Formula, Space group, Functional, Hole transport relaxation time τh [fs], "Hole mobility μh along the most favorable axis, calculated with full matrix elements [cm2/V·s]", Thermopower magnitude at a hole density of 10¹⁸ cm⁻³ from the same model [μV K⁻¹], Hole DOS effective mass from the HSE06 band structure [m_0], Electron weighted mobility μw (mobility × DOS mass^(3/2)) [cm2/V·s], μ(m*_DOS/m0)^(3/2) for holes [cm2/V·s]
strontium zincate (SrZnO2), #62, "PBEsol, with HSE06's band energies", 5, 10, 640, 5.17, 24, 48